## Mn2CrSe6 (space group C2/m)
r2SCAN+rVV10 results
net spin moment: 0.92 Bohr magnetons per atom

## GeMg₂O₄ (space group Fddd, #70)
r2SCAN results
elastic constant C44: 24.1 GPa
elastic constant C55: 67.8 GPa
elastic constant C66: 47.6 GPa

## AlMn₆Si (space group P4/mmm, #123)
r2SCAN results
remark: metallic, and in good metals electrons carry most of the heat
B/G: 1.44
longitudinal acoustic velocity: 6.20 km s⁻¹
S-wave velocity VS: 3.72 km s⁻¹
average speed of sound: 4.12 km s⁻¹
Debye temperature TD: 526 K
minimum lattice thermal conductivity κ_min: 1.4 W/m-K

## α-GeS, O substitutional on S (O_S), in the growth that favours it most
r2SCAN+rVV10 with HSE06 band edges results
formation energy (charge 0, Fermi level at VBM): 0.85 eV
formation energy (charge -1, Fermi level at VBM): 2.74 eV
formation energy (charge -2, Fermi level at VBM): 4.05 eV

## BaSnNb2O8 (space group C2/m)
r2SCAN results
electric field gradient Vzz at Nb: 3.44 ×10²¹ V/m²
η of the EFG at Nb: 0.94
magnitude of the Nb quadrupole coupling constant: 26.6 MHz
position of the highest-frequency peak in the niobium NQR spectrum: 4.10 MHz

## CuOPU (space group P4/nmm, #129)
r2SCAN results
electric field gradient Vzz at Cu: 0.52 ×10²¹ V/m²
η of the EFG at Cu: 0.00
magnitude of the Cu quadrupole coupling constant: 2.75 MHz
position of the highest-frequency peak in the copper NQR spectrum: 1.38 MHz
electric field gradient Vzz at P: 0.122 ×10²¹ V/m²
η of the EFG at P: 0.00

## Rb₃Sc₃Te₈Th (space group R3̄m, #166)
r2SCAN+rVV10 results
lattice vibrational free energy at 50 K: 18 meV/atom
lattice vibrational free energy at 100 K: 11 meV/atom
lattice vibrational free energy at 200 K: -18 meV/atom
lattice vibrational free energy at 298 K: -59 meV/atom
lattice vibrational free energy at 600 K: -230 meV/atom
lattice vibrational free energy at 1000 K: -515 meV/atom

## ordered Cs₁.₅Na₀.₅HgH₄ (space group P3̄m1, #164)
r2SCAN+SOC results
spin splitting ΔEVB: 0.00 meV
k-linear spin-splitting coefficient of the valence band: 0.00 eV Å
spin-splitting energy ΔE (CB): 0.00 meV
conduction-band spin-splitting coefficient α: 0.00 eV Å

## C₂Nb₂Ta (space group R3̄m, #166)
vdW-DF-cx results
electronic density of states near the Fermi level (within about 0.2 eV): 0.374 states/eV per atom

## Au₂V (space group Cmcm, #63)
vdW-DF2 results
net spin moment: 0.00 Bohr magnetons per atom

## AgCdCl₆Y (space group P3̄1c, #163)
r2SCAN+rVV10 results
electron effective mass: 0.45 m_e

## Sr2PtAmO6 (space group P21/c)
r2SCAN results
VB effective density of states at room temperature: 2.6e+20 cm^-3
splitting between the top valence band and the next same-spin band: 0.00 eV
energy offset to the valence-band maximum of the other spin channel: 0.47 eV

## Cs₂In₇Ni₉Sb₄ (space group R3̄m, #166)
r2SCAN+rVV10 results
volume: 21.1 Å3/atom

## Mn₂ScTi (space group P4/mmm, #123)
r2SCAN results
remark: doubtful
net spin moment: 1.19 Bohr magnetons per atom

## AlPdPt₁₄ (space group Amm2, #38)
r2SCAN results
shortest Pt–Al bond length: 2.72 angstrom
nearest-neighbour spacing d(Pt–Pt): 2.73 angstrom
shortest Pd–Pt bond length: 2.74 angstrom

## MoNiPt (space group Imm2, #44)
r2SCAN results
average partial charge on molybdenum by Bader partitioning: 0.90 e
average partial charge on nickel by Bader partitioning: -0.08 e
average partial charge on platinum by Bader partitioning: -0.82 e